Simulation summary

At the r²SCAN with the gap of HSE06, with independent particles level, SiSe2 (silicon diselenide) (Fdd2) shows a film's extinction coefficient k at 633 nm of 0.00 and a film's refractive index n at 633 nm of 2.53.